Simulation summary

At the r²SCAN+D4 level, Ba<sub>2</sub>ZnV<sub>2</sub>O<sub>8</sub> (P2<sub>1</sub>/c) shows a conventional cell volume of 782.6 Å³ and a number of formula units Z of 4.
According to DFT (PBEsol), NbP (P-6m2) has a volume of the conventional unit cell of 31.14 Å³ and a number of atoms in the cell of 2.
According to MACE-MPA-0 (machine-learned potential), Fe3Co3Pt4 (P3m1) has a cell volume V of 135.1 Å³ and a number of formula units Z of 1.
According to r²SCAN+rVV10, C<sub>12</sub>H<sub>11</sub>ClFeO (P2<sub>1</sub>) has a unit cell volume of 508.6 Å³ and a number of formula units Z of 2.